Computed values

r²SCAN run on YbPt (Pnma) finished: D(EF) = 2.19 per eV per atom
r²SCAN run on W3Rh2SiC (Fd-3m), (111) surface finished: E_surf = 2.51 J/m2
r²SCAN run on VSi₂ (P6₂22, no. 180), on the lattice of HfSi2 finished: lowest q = 0 optical phonon frequency ν_opt (minus sign if imaginary) = 138.6 1/cm
r²SCAN+rVV10 run on Ca₂HgBr₆ (C2/m, no. 12) finished: area-normalized exfoliation energy = 10.9 meV/Å², E_exf = 54 meV atom⁻¹, monolayer ionization energy = 7.48 eV
r²SCAN run on NbO-type WN, +1% biaxial strain in the (001) plane finished: ρ0 × λ (∥ c) = 11.97 10⁻¹⁶ Ω m², E(ε) − E(0) = 6.398 meV atom⁻¹, average in-plane stress (σxx + σyy)/2 (tensile > 0) = 8.725 GPa
r²SCAN run on La6Mg2CoNi (I4/m) finished: mean atomic volume = 32.2 Å3/atom
r²SCAN+rVV10 run on AuCrTe₂ (R3̄m, no. 166), (112̄0)-oriented surface, 7.9 Å film finished: workfunction = 5.18 eV
r²SCAN+rVV10 shifted to the HSE06 gap run on ZrP₂O₆F₂ (P3̄m1, no. 164) finished: n(E ⊥ c) at 589 nm = 1.67, refractive index along the c axis at 589 nm = 1.59
B3LYP run on Sr₂Si₅N₈ (Pmn2₁, no. 31) finished: mean atomic volume = 12.3 Å3/atom
r²SCAN run on Pd₅Bi₆ (Immm, no. 71) finished: calculated electronic band gap = 0.00 eV
PET-OMAD-S (machine-learned potential) run on In₃N₂Sb (P31m, no. 157), -1% uniaxial strain along [0001] finished: E(ε) − E(0) = 0.741 meV atom⁻¹, uniaxial tensile stress (negative in compression) = -1.190 GPa
a photodiode's simulation (drift-diffusion, with HSE06's gap and AMSET on r²SCAN's bands) run on β-Hf₂O(PO₄)₂, wavelength: 248, thickness: 2000, diameter: 80, bias: 5, gap: HSE06, bands: semilocal (remark: for evenly absorbed light, since the calculation absorbs none) finished: photodiode cut-off frequency = 0.63 GHz, saturation photocurrent per unit area = 217.2 A/cm²